Simulation summary

r2SCAN with HSE06 band edges gives an O self-interstitial in ilmenite-type magnesium titanium trioxide (remark: further charges may be stable) an unpaired-electron count n_unp at a net charge of +4 of 0.00, an unpaired-electron count n_unp at a net charge of +3 of 1, an unpaired-electron count n_unp at a net charge of +1 of 1, an unpaired-electron count n_unp at a net charge of 0 of 0.00 and an unpaired-electron count n_unp at a net charge of -2 of 0.00.
r2SCAN+D4 predicts that monoclinic Bi₃SbS₆ (space group P2₁/m) has a modulus of rigidity (G) of 11 GPa and an elastic modulus of 30 GPa.
r2SCAN+rVV10 gives Fm-3m Ag(110) on P212121 Ag2SiO3(001) a shortest nearest-neighbor distance across the interface of 2.23 Å and a dipole potential step across the interface of -0.144 eV.
r2SCAN gives tetragonal CaPtPdGa₂(100) surface (space group P4/nmm) (6.1 Å thick film) a surface energy per unit area of 1.11 J/m^2.